{"compound": "Ta4InC2As", "space_group": "P-6m2", "method": "r2SCAN", "first-neighbor distance r(Ta–C) [angstrom]": 2.19, "first-neighbor distance r(Ta–As) [angstrom]": 2.64, "first-neighbor distance r(Ta–In) [angstrom]": 3.02}
{"compound": "Au4MnTe4", "space_group": "I-42m, #121", "method": "r2SCAN", "calculated density [g/cm3]": 9.051, "⟨dNN⟩ [angstrom]": 2.685, "lattice constant a [angstrom]": 6.224, "c-axis lattice parameter [angstrom]": 12.82, "mean first-shell distance at the Au site [angstrom]": 2.748}
{"compound": "ZnHfO3", "space_group": "Pnma", "method": "PBEsol", "directionally averaged hole effective mass (harmonic mean) [mₑ]": 0.921}
{"compound": "AgCuIn2S4", "space_group": "I-4, #82", "system": "(1 1 0) face, terminated by S over AgIn, from the bulk band edges", "method": "r2SCAN", "surface ionization potential (IP) [eV]": 5.42}
{"compound": "BaPt2Al2", "space_group": "P21/c, #14", "method": "r2SCAN", "mean atomic volume [Å3/atom]": 22.9}
{"compound": "amorphous Si55B45 oxide", "method": "r2SCAN+rVV10", "remark": "a learned potential made the glass", "harmonic cV at 100 K [J/g·K]": 0.296, "harmonic cV at 150 K [J/g·K]": 0.444, "harmonic cV at 200 K [J/g·K]": 0.575, "harmonic cV at 250 K [J/g·K]": 0.688, "harmonic cV at 300 K [J/g·K]": 0.787, "harmonic cV at 400 K [J/g·K]": 0.945}
{"compound": "Cs3Pb2PaS6", "space_group": "C2/m, #12", "method": "r2SCAN+rVV10", "theoretical direct band gap [eV]": 1.90, "theoretical electronic band gap Eg with SOC included [eV]": 1.71}
{"compound": "RbAgBr6", "space_group": "P-1, #2", "method": "r2SCAN+rVV10", "hull distance [meV per atom]": 91, "atomisation energy per atom [eV per atom]": 2.17, "calculated density [g/cm3]": 4.01}
{"compound": "HfNbSeSTe2", "space_group": "P1, #1", "method": "HSE06+D3(BJ)", "theoretical E_gap [eV]": 0.00}
{"compound": "ordered AgIn0.5Al0.5Se2", "space_group": "I-4, #82", "method": "r2SCAN with spin–orbit coupling", "remark": "The undoped crystal's own electrons and holes change the coefficient by 10 μV/K or more up to 10¹⁸ per cm³ at 900 K, and the second set's often at heavier doping and lower temperature too. Those values hang on the gap, and on giving electrons and holes the same relaxation time. r2SCAN usually makes a gap too narrow. HSE06 gives these bands a gap of 1.57 eV", "intrinsic thermopower at 600 K [μV K⁻¹]": -678, "intrinsic thermopower at 900 K [μV K⁻¹]": -462}
{"compound": "Y3MgN", "space_group": "Pm-3m, #221", "method": "r2SCAN, from the Fermi surface", "direction-averaged plasma frequency [eV]": 1.82}
{"compound": "GeO2", "space_group": "P3121", "system": "Ga migration by the interstitial mechanism, α-quartz, charge +3", "method": "HSE06", "E_mig along [0 0 1] [eV]": 0.34}
{"compound": "ordered CdTe0.5Se0.5", "space_group": "I-42d, #122", "system": "vanadium dopant on a Cd site, in the growth that favours it most", "method": "r2SCAN+rVV10 with HSE06 band edges", "defect formation enthalpy with the Fermi energy at midgap [eV]": 0.99}
{"compound": "amorphous Ta40Ba31Ti17Ge12 oxide", "method": "r2SCAN+rVV10", "remark": "a learned potential made the glass; this method failed its lab check; its conductivities tend to be low", "thermal conductivity (Allen-Feldman, 100 K) [W/(m·K)]": 0.317, "thermal conductivity (Allen-Feldman, 150 K) [W/(m·K)]": 0.408, "thermal conductivity (Allen-Feldman, 200 K) [W/(m·K)]": 0.474, "thermal conductivity (Allen-Feldman, 250 K) [W/(m·K)]": 0.522, "thermal conductivity (Allen-Feldman, 400 K) [W/(m·K)]": 0.603, "thermal conductivity (Allen-Feldman, 500 K) [W/(m·K)]": 0.630}
{"compound": "KCdAu3(CN)6", "space_group": "P312, #149", "method": "r2SCAN", "m*_DOS (electrons) [mₑ]": 0.53, "effective density of states in the conduction band at 300 K [cm^-3]": 9.8e+18, "energy offset of the second conduction band from the first [eV]": 1.12, "hole effective mass [mₑ]": 1.5, "DOS effective mass m*_DOS (holes) [mₑ]": 2.9, "valence-band effective DOS at 300 K [cm^-3]": 1.2e+20}
{"compound": "CeInOSe2", "space_group": "P4/nmm, #129", "method": "HSE06", "largest unsigned sphere-projected magnetic moment among cerium sites [μ_B]": 0.88}
{"compound": "BaTa2O6", "space_group": "Fm-3m, #225", "method": "MPB, on r2SCAN with the gap of HSE06", "lower wavelength bound of a waveguide's anomalous-dispersion regime [nm]": 693}
{"compound": "Sr2Au6In", "space_group": "P-3m1, #164", "method": "r2SCAN", "real part of the relative permittivity at 633 nm": -13, "imaginary permittivity ε″ at 633 nm": 16}
{"compound": "CaLaSeS", "space_group": "R3m, #160", "method": "r2SCAN+rVV10", "mean net atomic charge of Ca from Bader analysis [e]": 1.46, "mean net atomic charge of La from Bader analysis [e]": 1.60, "mean net atomic charge of Se from Bader analysis [e]": -1.49, "mean net atomic charge of S from Bader analysis [e]": -1.57}
{"compound": "Tl2NpBr6", "space_group": "P-31m, #162", "method": "r2SCAN+rVV10", "m*_DOS (electrons) [mₑ]": 15, "effective density of states in the conduction band at 300 K [cm^-3]": 1.5e+21, "ΔE to next CB (same spin) [eV]": 0.00, "energy separation to the opposite-spin conduction band minimum [eV]": 0.58, "hole effective mass [mₑ]": 0.88, "DOS effective mass m*_DOS (holes) [mₑ]": 0.59}
{"compound": "Sr3(Se2O5)(SeO3)Cl2", "space_group": "Pnma", "method": "r2SCAN", "hole effective mass along b [mₑ]": 2.3}
{"compound": "SrYGa", "space_group": "Cmcm, #63", "method": "r2SCAN", "incompressibility [GPa]": 28}
{"compound": "AsSb3Se4Te2", "space_group": "Pm, #6", "method": "HSE06+D3(BJ)", "mean atomic volume [Å3/atom]": 26.1}
{"compound": "NbNi6Al", "space_group": "P-6m2, #187", "method": "SevenNet-l3i5 (machine-learned potential)", "lowest optical phonon frequency at Γ (imaginary shown as negative) [cm⁻¹]": 117.1}